## Ti6Sb2P in P-62m
r2SCAN results
ε_2^inter(3 eV): 13
ε_2^inter(5 eV): 11

## titanium tin carbide MAX phase in P6_3/mmc
rVV10 results
elastic modulus C33: 254 GPa
elastic modulus C44: 91.7 GPa
elastic modulus C66: 86.0 GPa

## rhombohedral MgLu2SiO6 in R-3
r²SCAN+D3(BJ) results
minimum optical phonon frequency ω_min at the Γ point (imaginary modes negative): 89.37 cm⁻¹
average high-frequency dielectric constant: 3.883
long-wavelength index of refraction (isotropic average): 1.971
Δn (n_e − n_o): -0.036

## trigonal KCuHgF6 in P312
r2SCAN results
magnitude of e²qQ/h at the Cu site: 1.45 MHz
highest ν_NQR(Cu): 0.725 MHz
F-site V_zz: 11.0 ×10²¹ V/m²
asymmetry parameter of the electric field gradient at F: 0.80

## rhombohedral Mn2Bi3 in R-3c
r2SCAN results
average QTAIM charge of Mn: 0.54 e
average QTAIM charge of Bi: -0.36 e

## tetragonal Sr3MnTiO7 in I4mm
r²SCAN+U results
rms displacement of Sr along c at 298 K: 0.066 angstrom
rms displacement of Sr perpendicular to c at 298 K: 0.076 angstrom
rms displacement of Mn along c at 298 K: 0.052 angstrom
rms displacement of Mn perpendicular to c at 298 K: 0.054 angstrom
rms displacement of Ti along c at 298 K: 0.069 angstrom
rms displacement of Ti perpendicular to c at 298 K: 0.054 angstrom

## monoclinic RhSnS in P2_1/c, Cl-on-S substitution
r²SCAN with HSE06 band edges results
remark: further charges may be stable
0–0 transition energy for electron capture starting from charge state +1: 0.33 eV
Franck–Condon relaxation energy on electron trapping by the +1 charge state: 0.11 eV
⟨ħω⟩ (e⁻ capture, initial q = +1): 27 meV
lower bound on the electron–phonon coupling strength (Huang–Rhys S) for electron capture at defect charge +1: 4.2
classical barrier height E_b for radiationless electron capture at defect charge +1: 0.11 eV
emission peak energy for radiative electron capture in charge state +1: 0.22 eV

## Cs2KNaTe2 in Ibam
r²SCAN+rVV10 results
E above hull: 21 meV atom⁻¹
cohesive energy: 2.67 eV atom⁻¹
crystal density: 3.76 g/cm^3
energy of formation including the spin-orbit interaction: -1.230 eV atom⁻¹

## BaLaAu4 in I-4m2
r2SCAN results
ΔE_f: -0.77 eV atom⁻¹

## olivine-type Mg2GeS4, electrons as charge carriers
r²SCAN + spin-orbit coupling results
absolute Seebeck coefficient S(T = 600 K) at doping level N = 1e+18 cm⁻³: -594 μV K⁻¹
absolute Seebeck coefficient S(T = 600 K) at doping level N = 1e+19 cm⁻³: -397 μV K⁻¹
absolute Seebeck coefficient S(T = 600 K) at doping level N = 1e+20 cm⁻³: -209 μV K⁻¹
absolute Seebeck coefficient S(T = 600 K) at doping level N = 1e+21 cm⁻³: -64 μV K⁻¹

## tetragonal MgPd5As in P4/mmm
r2SCAN results
modulus of rigidity: 58.2 GPa
elastic modulus: 155 GPa
Poisson ratio: 0.33
crystal density: 9.52 g/cm^3
bulk modulus B: 149 GPa
universal elastic anisotropy index: 0.36

## wurtzite-derived beryllium silicon nitride
revPBE results
ΔE_f: -1.05 eV atom⁻¹

## rhombohedral Nb2CSb2 in R-3m
r²SCAN+rVV10 results
⟨V_Bader⟩(Nb): 13.6 Å^3
⟨V_Bader⟩(C): 11.6 Å^3
⟨V_Bader⟩(Sb): 30.2 Å^3

## Ga2GeO5 in Cmcm, Ga on Ge's site
r²SCAN with HSE06 band edges results
(2+/1+) double donor level above the valence band: 0.81 eV
(2+/1+) double donor level below the conduction band: 3.74 eV
(0/1−) acceptor level above the valence band: 1.37 eV
(0/1−) acceptor level below the conduction band: 3.18 eV

## Cs3Ag2BiBr8 in P-3m1
r²SCAN+rVV10 results
volume per atom: 38.2 A^3/atom

## cubic RhSbS in P2_13
r2SCAN results
position of the strongest Raman peak: 193 cm⁻¹
area fraction of the most intense Raman line in per cent: 37
scattering efficiency per unit path length and solid angle of the strongest Raman peak: 8900 ×10⁻⁹ per cm per sr
combined scattering efficiency of all Raman-active modes: 24000 ×10⁻⁹ per cm per sr
mean ε_∞: 17.63